Simulation summary

Mobile electrons in natisite-type TiLi$_{2}$SiO$_{5}$ was studied in HSE06+SOC, where its highest power factor over relaxation time (300 K) equals 12 ×10¹⁰ W/(m K² s), its highest power factor over relaxation time (600 K) equals 22 ×10¹⁰ W/(m K² s) and its highest power factor over relaxation time (900 K) equals 22 ×10¹⁰ W/(m K² s).
Within r2SCAN+SOC, electrons in BiTa2O6F (Imma) is found to have a highest power factor over relaxation time (with a coefficient of at least 100 microvolt per K, 300 K) of 3.6 ×10¹⁰ W/(m K² s).